DFT results

formula & space group & theory & hydrostatic bulk modulus [GPa] \\
\hline
tetragonal BaCaLa$_2$Co & P4/mmm & r2SCAN & 18.5 \\
monoclinic In$_2$Sn$_2$S$_5$ & C2/m & r2SCAN+rVV10 & 31.0 \\
rhombohedral arsenic triiodide & R$\bar{3}$ & r2SCAN+rVV10 & 8.6 \\
La4O & Pm-3m & r2SCAN+rVV10 & 47.5 \\